{"formula": "Ta2RuAg", "sg": "I4/mmm", "xc": "BLYP", "density of states within about 0.2 eV of the Fermi level [states/eV per atom]": 0.807, "mean Fermi velocity [10⁵ m/s]": 4.527}
{"formula": "monoclinic WOSCl6", "sg": "C2", "xc": "the Bethe-Salpeter equation (on r2SCAN's bands)", "binding energy of the lowest singlet exciton by the Bethe-Salpeter equation [eV]": 0.634, "height of the first bright exciton above the lowest singlet [meV]": 0.000, "total oscillator strength of the first bright exciton [per nm³]": 0.61, "best-polarised oscillator strength of the first bright exciton [per nm³]": 1.8, "height of the lowest singlet exciton above the lowest triplet [meV]": 35.3}
{"formula": "HgSc2S4", "sg": "Fd-3m", "xc": "HSE", "theoretical least direct gap [eV]": 1.13}
{"formula": "YPtAs", "sg": "F-43m", "xc": "PET-OMAD-S (machine-learned potential)", "formation energy [eV/atom]": -1.13}
{"formula": "rhombohedral strontium orthoarsenate (Sr3(AsO4)2)", "sg": "R-3m", "xc": "r2SCAN, averaged at 300 K", "mean hole mass [mₑ]": 3.48}
{"formula": "orthorhombic CeCoSi2", "sg": "Cmcm", "xc": "GGA-PBE", "formation energy [eV/atom]": -0.78}
{"formula": "tetragonal YCuAl3", "sg": "I4mm", "xc": "r²SCAN", "net magnetic moment [μB/atom]": 0.00}
{"formula": "NaRh6As4", "sg": "P-6m2", "xc": "r²SCAN", "formation energy [eV/atom]": -0.58}
{"formula": "cubic InB3N4", "sg": "P-43m", "case": "+1.5% (001) biaxial strain", "xc": "PBEsol+D3", "hole mass (harmonic mean over directions) [m_e]": 1.037}
{"formula": "rhombohedral Sr3N2Te", "sg": "R3c", "xc": "r²SCAN", "density [g/cm³]": 4.46, "energy above competing phases [meV/atom]": 310, "cohesive energy [eV/atom]": 3.73}
{"formula": "tetragonal ordered Ga0.5Al0.5N", "sg": "P4/mmm", "case": "uniaxial strain ε = -0.75% along [110]", "xc": "GGA-PBEsol", "theoretical smallest direct gap [eV]": 2.229}
{"formula": "K2O", "sg": "Pnma", "xc": "the Bethe-Salpeter equation (on r2SCAN's bands)", "binding energy of the lowest singlet exciton by the Bethe-Salpeter equation [eV]": 0.601, "height of the first bright exciton above the lowest singlet [meV]": 178, "total oscillator strength of the first bright exciton [per nm³]": 0.92, "best-polarised oscillator strength of the first bright exciton [per nm³]": 2.8}
{"formula": "tetragonal VWN", "sg": "P4/nmm", "xc": "GGA-PBEsol", "volume [Å³/atom]": 10.9}
{"formula": "SrPt2Ge2", "sg": "I4/mmm", "xc": "r²SCAN", "density [g/cm³]": 10.30, "cohesive energy [eV/atom]": 4.97, "states at Fermi level [per eV per atom]": 0.49}
{"formula": "hexagonal ScZnSi", "sg": "P-6m2", "xc": "r2SCAN+rVV10, from the optical spectrum", "plasma energy of the free electrons [eV]": 4.65}
{"formula": "orthorhombic Pt5B4", "sg": "Cmcm", "xc": "GGA-PBE", "volume [Å³/atom]": 14.2}